Compound & Symmetry & Functional & Flatness of the equilibrium shape & Share of the equilibrium shape on its main form of face [%] & Mean surface energy of the equilibrium shape [J/m²] \\
\hline
Cu2CdSiTe2Se2 & C2 & r2SCAN+rVV10 & 1.277 & 22 & 0.53 \\